Simulation summary

[r2SCAN+rVV10 with HSE06 band edges] Ia-3 In2O3(100) on P63mc CdSe(11-20): valence offset (film less substrate) = -1.93 eV, conduction offset (film less substrate) = -0.785 eV